DFT results

[AFQMC on cohesion (with the RPA's size correction)] Cs2TeO3 in P-3m1: AFQMC cohesive energy = 3.65 eV per atom, correlation share of E_coh = 53 %